Crystal	Space group	System	Method	Remark	Result
HoMn<sub>2</sub>Si<sub>2</sub>	I4/mmm	-	r²SCAN	-	electronic density of states at the Fermi level N(E<sub>F</sub>) 0.37 per eV per atom
Pt5Sb2	Cmcm	-	r²SCAN	-	unscreened intraband plasma energy 3.54 eV; smallest principal Drude plasma energy ħω_p 2.78 eV; lowest plasmon frequency 19.12 eV; localised surface plasmon Q factor (−ε<sub>1</sub>/ε<sub>2</sub>) for 633 nm light 0.15; opaque-surface solar absorptance α<sub>sol</sub> 38 %; visible transmittance T<sub>vis</sub> at a film thickness of 10 nm 22 %
CaSn2	Cmcm	-	LDA	-	lowest ω<sub>opt</sub>(Γ) (< 0 if imaginary) 39.19 cm-1
BaTb<sub>2</sub>Te<sub>4</sub>	Pnma	-	r2SCAN+rVV10	-	DOS-weighted average of E − E<sub>VBM</sub> over occupied Te 5p states -1.99 eV
BaBPO5	P3221	-	r²SCAN	-	50th-percentile optical transition energy 13.67 eV
AcSnH	Cmcm	-	HSE06	-	theoretical bandgap 0.00 eV
hexagonal La<sub>2</sub>O<sub>3</sub>	-	Y-Sr pair (Y<sub>La</sub>–Sr<sub>La</sub>)	HSE06	shallow levels aren't counted	most negative thermodynamically stable charge state -1 e
Y<sub>5</sub>Sc<sub>4</sub>In<sub>4</sub>	I4/m	-	r²SCAN	-	interband imaginary permittivity ε″ at 0.5 eV 58; interband imaginary permittivity ε″ at 0.75 eV 40; interband imaginary permittivity ε″ at 1 eV 35; interband imaginary permittivity ε″ at 1.25 eV 28; interband imaginary permittivity ε″ at 1.5 eV 25; interband imaginary permittivity ε″ at 2 eV 15
TiGe2O6	C2/c	-	r²SCAN	-	single-axis r.m.s. amplitude of vibration of O at 0 K 6.1 pm; single-axis r.m.s. amplitude of vibration of O at 300 K 11.0 pm; single-axis r.m.s. amplitude of vibration of Ti at 0 K 3.9 pm; single-axis r.m.s. amplitude of vibration of Ti at 300 K 7.3 pm; single-axis r.m.s. amplitude of vibration of Ge at 0 K 3.7 pm; single-axis r.m.s. amplitude of vibration of Ge at 300 K 8.0 pm
Pm-3m FeCo(110) on a Fm-3m MgO(100) substrate, coincidence cell 2	-	-	r2SCAN+rVV10	-	shortest film–substrate distance 2.24 Å; interface dipole (ID) 2.04 eV
Li<sub>2</sub>CuW<sub>2</sub>O<sub>8</sub>	P-1	(2-10) surface, terminated by O (out of CuO<sub>4</sub>) over Li (out of LiO<sub>2</sub>), 2 O (out of LiO<sub>2</sub>), W, CuO<sub>3</sub> (out of CuO<sub>4</sub>) and W	r²SCAN	-	surface energy γ 0.79 J/m2
θ-Al<sub>2</sub>O<sub>3</sub>	-	Na<sub>i</sub> migration, 1+ charge state	HSE06	this method missed its lab check	activation energy for migration along [0 1 0] 0.34 eV
CoSn<sub>2</sub> on a SiGe(001) substrate	-	-	r²SCAN	-	interface energy per unit area 0.76 J/m2
α-quartz GeO2	P3121	Al on Ge's site next to interstitial H	r²SCAN	the host may rearrange around Al_Ge–H_i(-2); at or just beyond a band edge in HSE06	charge-state transition level (2−/0) referenced to the VBM 4.63 eV
C<sub>10</sub>H<sub>8</sub>O<sub>2</sub>	P-1	-	r2SCAN+rVV10	-	formation energy -0.04 eV atom⁻¹
Ag3NiPd3O8	C2/m	-	r2SCAN+U	-	plasma energy 2.71 eV; rms band velocity at the Fermi level 3.87 ×10⁵ m/s; ρλ 26.5 ×10⁻¹⁶ Ω m²; min. plasma freq. 1.56 eV; ω<sub>p</sub>,max 3.43 eV; ρ<sub>0λ</sub> along the best axis 16.9 ×10⁻¹⁶ Ω m²
C<sub>20</sub>H<sub>32</sub>Cl<sub>2</sub>MnN<sub>4</sub>O<sub>12</sub>	P-1	-	r2SCAN+rVV10	-	formation energy -0.45 eV atom⁻¹
α-Hf<sub>2</sub>O(PO<sub>4</sub>)<sub>2</sub>	C2/m	at 600 K	r²SCAN	-	median v<sub>g</sub> of heat-carrying phonons along the direction of lowest κ 1.6 km s⁻¹; median lifetime of the phonons responsible for heat conduction along the hardest heat-flow direction 8.0 ps
Mn<sub>3</sub>Co	Cmcm	-	r2SCAN + spin-orbit coupling	-	Co orbital magnetic moment (spin quantization axis along b) 0.047 μB; μ<sub>orb</sub> of Co (spins ∥ c) 0.046 μB
film of Fm-3m Au(110) on Pnma CaMnO<sub>3</sub>(100)	-	-	r2SCAN+rVV10 with HSE06 band edges	this method failed a lab check: a barrier's change between two metals on one substrate	n-type Schottky barrier height 0.232 eV; p-type Schottky barrier height 1.68 eV
YCuAl<sub>5</sub>	P4/mmm	-	PBEsol	-	lowest ω<sub>opt</sub>(Γ) (< 0 if imaginary) 139.2 cm-1; phonon resistivity ρ<sub>ph</sub> perpendicular to c at T = 300 K 11.37 μΩ·cm; phonon-limited electrical resistivity ρ<sub>c</sub> at 300 K 20.03 μΩ·cm; dimensionless electron–phonon coupling λ<sub>el</sub>-ph 0.321; average distance an electron travels between collisions at 300 K 11.75 nm
KTmAgO<sub>2</sub>	P2<sub>1</sub>/m	-	r²SCAN	-	formation energy -2.42 eV atom⁻¹
Heusler Cu2TiIn	Fm-3m	-	r²SCAN	-	theoretical bandgap 0.00 eV
Ge2TeSe	R3m	Se on Ge's site, site 3a at 0 0 0.17, in the growth that favours it most	r2SCAN+rVV10 with HSE06 band edges	further charges may be stable	charge-state 0 formation energy (E<sub>F</sub> at the VB maximum) 0.70 eV; charge-state -2 formation energy (E<sub>F</sub> at the VB maximum) 0.85 eV; charge-state -4 formation energy (E<sub>F</sub> at the VB maximum) 1.41 eV